When kukharenkoite-(La) (Ba2La(CO3)3F) is calculated with r2SCAN shifted to the HSE06 gap, the threshold energy for direct absorption of 1 per micrometer is 6.95 eV, the calculated energy difference ΔE (absorption onset minus band gap) is 0.35 eV, the threshold energy for direct absorption of 10 per micrometer is 8.09 eV, the optical absorption coefficient for vertical transitions at a wavelength of 589 nm is 0.00 per μm and the ideal solar cell efficiency η (thickness L = 0.5 μm, direct absorption) is 0.0 %.
When Na2PbHf3O8 (space group R3m) is calculated with r2SCAN shifted to the HSE06 gap, the threshold energy for direct absorption of 1 per micrometer is 5.04 eV, the calculated energy difference ΔE (absorption onset minus band gap) is 0.45 eV, the threshold energy for direct absorption of 10 per micrometer is 5.24 eV, the optical absorption coefficient for vertical transitions at a wavelength of 589 nm is 0.00 per μm and the ideal solar cell efficiency η (thickness L = 0.5 μm, direct absorption) is 0.0 %.
We ran r2SCAN shifted to the HSE06 gap on TKPP (K4P2O7) (space group P63/mmc) and found that its threshold energy for direct absorption of 1 per micrometer is 6.97 eV, its calculated energy difference ΔE (absorption onset minus band gap) is 1.54 eV, its threshold energy for direct absorption of 10 per micrometer is 8.39 eV, its optical absorption coefficient for vertical transitions at a wavelength of 589 nm is 0.00 per μm and its ideal solar cell efficiency η (thickness L = 0.5 μm, direct absorption) is 0.0 %.
We ran r2SCAN shifted to the HSE06 gap on BaSr2(AsO4)2 (space group R-3m) and found that its threshold energy for direct absorption of 1 per micrometer is 6.33 eV, its calculated energy difference ΔE (absorption onset minus band gap) is 0.23 eV, its threshold energy for direct absorption of 10 per micrometer is 6.98 eV, its optical absorption coefficient for vertical transitions at a wavelength of 589 nm is 0.00 per μm and its ideal solar cell efficiency η (thickness L = 0.5 μm, direct absorption) is 0.0 %.